At the r2SCAN+rVV10 level, Y₂GeTe₄ (C2/m) (for T = 300 K) shows a phonon thermal conductivity (κ_ph) of 0.86 W/m-K, a lattice thermal conductivity κ_pure of isotopically pure material of 0.86 W/m-K, a lattice thermal conductivity κ_L for 100 nm grains of 0.71 W/m-K, a lattice thermal diffusivity α_L of 0.69 mm²/s, a constant-volume volumetric heat capacity ρc_v of 1.24 MJ/(m³ K) and a heat-capacity-weighted anharmonic linewidth-to-frequency ratio in percent of 6.0.
According to r2SCAN+U, CoRhAsO₆ (P3̄1c) (for T = 600 K) has a κ_L along a of 8.0 W/m-K, a b-direction phonon thermal conductivity k_ph of 8.0 W/m-K and a lattice thermal conductivity κ_l in the c direction of 4.0 W/m-K.
At the r2SCAN+U level, Ni₂ZrSnO₆ (R3) (for T = 300 K) shows a κ_L along a of 13 W/m-K, a b-direction phonon thermal conductivity k_ph of 13 W/m-K and a lattice thermal conductivity κ_l in the c direction of 14 W/m-K.
According to r2SCAN+rVV10, β-TeI (C2/m) (at 300 K) has a phonon thermal conductivity (κ_ph) of 0.95 W/m-K, a lattice thermal conductivity κ_pure of isotopically pure material of 0.95 W/m-K, a lattice thermal conductivity κ_L for 100 nm grains of 0.83 W/m-K, a lattice thermal diffusivity α_L of 0.90 mm²/s, a constant-volume volumetric heat capacity ρc_v of 1.05 MJ/(m³ K) and a heat-capacity-weighted anharmonic linewidth-to-frequency ratio in percent of 3.1.
At the r²SCAN level, Gd3AlO6 (Cmc21) (at 300 K) shows a κ_L along a of 4.6 W/m-K, a b-direction phonon thermal conductivity k_ph of 3.7 W/m-K and a lattice thermal conductivity κ_l in the c direction of 6.0 W/m-K.
At the r²SCAN level, Na₂MnCr₂Se₆ (C2/m) (for T = 600 K) shows a phonon thermal conductivity (κ_ph) of 1.7 W/m-K, a lattice thermal conductivity κ_pure of isotopically pure material of 1.7 W/m-K, a lattice thermal conductivity κ_L for 100 nm grains of 1.5 W/m-K, a lattice thermal diffusivity α_L of 0.90 mm²/s, a constant-volume volumetric heat capacity ρc_v of 1.84 MJ/(m³ K) and a heat-capacity-weighted anharmonic linewidth-to-frequency ratio in percent of 4.4.
In the lab, V2O5 (Pmmn) shows a thermal conductivity of 4.4 W/(m K) (298 K). At the r²SCAN level, gamma′-V₂O₅ (for T = 300 K) shows a phonon thermal conductivity (κ_ph) of 2.2 W/m-K, a lattice thermal conductivity κ_pure of isotopically pure material of 2.2 W/m-K, a lattice thermal conductivity κ_L for 100 nm grains of 1.9 W/m-K, a lattice thermal diffusivity α_L of 1.0 mm²/s, a constant-volume volumetric heat capacity ρc_v of 2.16 MJ/(m³ K) and a heat-capacity-weighted anharmonic linewidth-to-frequency ratio in percent of 4.2.
According to r²SCAN, ZnGa2S4 (P-42m) (at 300 K) has a κ_L along a of 17 W/m-K, a b-direction phonon thermal conductivity k_ph of 17 W/m-K and a lattice thermal conductivity κ_l in the c direction of 14 W/m-K.
According to r²SCAN, SrGd₂O₄ (Pnma) (for T = 300 K) has a κ_L along a of 2.2 W/m-K, a b-direction phonon thermal conductivity k_ph of 5.1 W/m-K and a lattice thermal conductivity κ_l in the c direction of 2.1 W/m-K.
At the r2SCAN+rVV10 level, Ga₂Te₂Se (Cc) (for T = 300 K) shows a κ_L along a of 2.0 W/m-K, a b-direction phonon thermal conductivity k_ph of 1.7 W/m-K and a lattice thermal conductivity κ_l in the c direction of 2.9 W/m-K.
According to r²SCAN, SiPN3 (Cc) (at 300 K) has a κ_L along a of 98 W/m-K, a b-direction phonon thermal conductivity k_ph of 88 W/m-K and a lattice thermal conductivity κ_l in the c direction of 100 W/m-K.
At the r2SCAN+U level, MnGaMoO6 (P42nm) (at 300 K) shows a phonon thermal conductivity (κ_ph) of 17 W/m-K, a lattice thermal conductivity κ_pure of isotopically pure material of 17 W/m-K, a lattice thermal conductivity κ_L for 100 nm grains of 9.6 W/m-K, a lattice thermal diffusivity α_L of 5.6 mm²/s, a constant-volume volumetric heat capacity ρc_v of 2.97 MJ/(m³ K) and a heat-capacity-weighted anharmonic linewidth-to-frequency ratio in percent of 1.3.